| Crystal | Space group | Method | Result |
|---|---|---|---|
| InGa2AlSbP3 | Pm | r2SCAN | volume of the unit cell 188.7 Å³; number of formula units Z 1; volume per atom 23.59 Å³ |
| NiAs-type TiTe | P63/mmc | PET-OMAD-S (machine-learned potential) | volume of the conventional unit cell 81.93 Å³; number of atoms in the cell 4 |
| Nb2W2O11 | R-3m | rVV10 | unit cell volume (hexagonal axes, Z = 3) 713.9 Å³ |
| orthorhombic perovskite CaZrO3 | - | LAK | unit cell volume 263.0 Å³; number of atoms in the cell 20; volume per atom 13.15 Å³ |
| LaGa2Ge | P4/mmm | r2SCAN | unit cell volume 87.84 Å³; number of formula units Z 1 |
| Na3VB6O13 | P2_12_12_1 | rev-vdW-DF2 | volume of the conventional unit cell 981.6 Å³; number of formula units Z 4; volume per atom 10.67 Å³ |
| Zn6SeTe5 | P-4m2 | Stillinger-Weber (force field) | unit cell volume (Z = 1) 328.9 Å³ |
| TiNbCo4Al2 | Pmm2 | SevenNet-l3i5 (machine-learned potential) | conventional cell volume (Z = 1) 103.9 Å³; volume per atom 12.99 Å³ |
| Ti7Sn3O20 | Cmmm | r2SCAN | unit cell volume (Z = 2) 654.6 Å³ |
| Ti3Sn | Pm-3m | PBEsol | unit cell volume (4 atoms) 69.55 Å³; volume per atom 17.39 Å³ |
| Rb2SnTe2 | Cmc2_1 | r²SCAN+rVV10 | cell volume V (20 atoms) 829.0 Å³ |
| CdHg3STe3 | R3m | Stillinger-Weber (force field) | unit cell volume (hexagonal axes) 753.2 Å³; number of formula units Z 3; volume per atom 31.38 Å³ |
| In6N5P | P3m1 | PBEsol | volume of the conventional unit cell 202.6 Å³; number of atoms in the cell 12 |
| CdGePAs | Cc | PET-OMAD-S (machine-learned potential) | unit cell volume (16 atoms) 375.7 Å³ |
| Ag3InGa2Se6 | C2/m | SG4 | volume of the conventional unit cell 483.8 Å³; number of atoms in the cell 24 |
| Sr2LaO3 | P-3m1 | r2SCAN | cell volume V (Z = 1) 102.5 Å³; volume per atom 17.08 Å³ |